First-principles data

Pt₇Cu [Fm-3m] by r2SCAN => volume of the conventional unit cell 475.5 Å³, number of formula units Z 4
Lu₂CuAl₃ [Cm] by MACE-MPA-0 (machine-learned potential) => volume of the conventional unit cell 232.4 Å³, number of formula units Z 2
Cd₆Se₂STe₃ [P31m] by Stillinger-Weber (force field) => volume of the conventional unit cell 362.3 Å³, number of formula units Z 1
Cs2SnF6 [P-3m1] by r2SCAN => volume of the conventional unit cell 173.2 Å³, number of formula units Z 1
In₂GaAlP₄ [P3m1] by PET-OMat-S (machine-learned potential) => volume of the conventional unit cell 188.7 Å³, number of formula units Z 1
Rb2Mg2H4ClF [I4/mmm] by PET-MAD-S 1.6 (machine-learned potential) => volume of the conventional unit cell 322.4 Å³, number of formula units Z 2
Ta2Re2S7Se [P3m1] by rVV10 => volume of the conventional unit cell 235.2 Å³, number of formula units Z 1
LaOs₂B₂ [Fddd] by PBEsol => volume of the conventional unit cell 603.6 Å³, number of formula units Z 8
rhombohedral potassium niobium oxide by optB88-vdW => volume of the conventional unit cell (hexagonal axes, Z = 3) 198.8 Å³, volume per atom 13.25 Å³
Ag6Au5Sn [Immm] by r2SCAN => volume of the conventional unit cell (24 atoms) 428.4 Å³, volume per atom 17.85 Å³
In₄GeBi₂Te [I-42m] by r2SCAN => volume of the conventional unit cell (Z = 2) 570.1 Å³
Heusler TiPd₂Sn by HSE06 => volume of the conventional unit cell 262.9 Å³, number of atoms in the cell 16
ordered Mg₀.₅Hg₀.₂₅Zn₀.₂₅Se₀.₂₅Te₀.₇₅ [Cm] by SOGGA => volume of the conventional unit cell (16 atoms) 484.4 Å³
CaRhIn₄ [Cmcm] by r2SCAN => volume of the conventional unit cell (24 atoms) 557.5 Å³, volume per atom 23.23 Å³
Hg₇STe₆ [I-4m2] by PET-OMat-S (machine-learned potential) => volume of the conventional unit cell (Z = 2) 992.3 Å³
ZrSe₂ (zirconium(IV) selenide) [R-3m] by PET-OMat-S+D3(BJ) (machine-learned potential) => volume of the conventional unit cell (hexagonal axes) 225.6 Å³, number of formula units Z 3, volume per atom 25.06 Å³
CuAl₂Se₃I [Cm] by r2SCAN => volume of the conventional unit cell 355.5 Å³, number of atoms in the cell 14, volume per atom 25.39 Å³
GeSiSe₃ [P2₁/c] by HSE06+D3 => volume of the conventional unit cell 483.2 Å³, number of formula units Z 4, volume per atom 24.16 Å³
K₂CuAgC₄ [P4₂/mnm] by r2SCAN => volume of the conventional unit cell 376.5 Å³, number of atoms in the cell 16, volume per atom 23.53 Å³
NbSbS [Immm] by PET-MAD-S 1.6 (machine-learned potential) => volume of the conventional unit cell 243.8 Å³, number of atoms in the cell 12
CaMg₂As₂ [P-3m1] by HSE06+D3 => volume of the conventional unit cell (5 atoms) 110.2 Å³, volume per atom 22.05 Å³
Be15Nb6Mn8 [Fm-3m] by PBE => volume of the conventional unit cell (Z = 4) 1284 Å³, volume per atom 11.07 Å³
S₄O₇F₈ [P1] by r²SCAN+D4 => volume of the conventional unit cell (19 atoms) 273.6 Å³
Zr₂MoN [P6₃/mmc] by PBEsol => volume of the conventional unit cell 124.4 Å³, number of formula units Z 2